First-principles data

According to HSE06 + SOC, n-type carriers in CsCu2Br3 (space group Cmcm, #63) has a thermopower at 600 K for a doping level of 1e+18 cm⁻³ of -443 uV/K, a thermopower at 600 K for a doping level of 1e+19 cm⁻³ of -250 uV/K and a thermopower at 600 K for a doping level of 1e+20 cm⁻³ of -92 uV/K.
According to r2SCAN+U, BaAlUO5 (space group C2/c) has an electron effective mass me* along the c direction of 1.5 m₀ and a conduction-band effective mass along b of 44 m₀.